First-principles data

An arsenic vacancy defect next to silicon incorporated on the arsenic sublattice in cubic gallium(III) arsenide was studied in HSE, where its metastable ε(+2/+1) − E_v equals 0.46 eV, its metastable E_c − ε(+2/+1) equals 0.89 eV, its metastable ε(+1/0) − E_v equals 0.11 eV, its metastable E_c − ε(+1/0) equals 1.24 eV, its metastable ε(0/-1) − E_v equals 1.15 eV and its metastable E_c − ε(0/-1) equals 0.20 eV. Nitrogen incorporated on the oxygen sublattice next to arsenic incorporated on the silicon sublattice in α-quartz silicon dioxide was studied in HSE (remark: the host may rearrange around As_Si–N_O(-2)), where its metastable ε(-1/-2) − E_v equals 5.60 eV and its metastable E_c − ε(-1/-2) equals 2.19 eV. Titanium incorporated on the gallium sublattice next to carbon incorporated on the oxygen sublattice in monoclinic gallia was studied in HSE, where its metastable ε(+1/0) − E_v equals 3.31 eV, its metastable E_c − ε(+1/0) equals 0.87 eV, its metastable ε(0/-1) − E_v equals 3.16 eV and its metastable E_c − ε(0/-1) equals 1.03 eV. A zinc vacancy defect next to aluminum incorporated on the zinc sublattice in IGZO (InGaZnO4) (No. 10) (alloy with ordered site occupancy) was studied in HSE (remark: the host may rearrange around Al_Zn–v_Zn(+2); a lower state of Al_Zn–v_Zn(+2) may be missing), where its metastable ε(+2/+1) − E_v equals 1.01 eV and its metastable E_c − ε(+2/+1) equals 1.97 eV.